Within r2SCAN, Fe-Cr-Nb metallic glass (21 at.% Cr and 10 at.% Nb, balance Fe) (remark: a learned potential made the glass) is found to have a ρ of 7.584 g/cc, a CN_avg of 12.72, an average bond length of 2.659 angstrom and a ΔE_form of 0.246 eV atom⁻¹.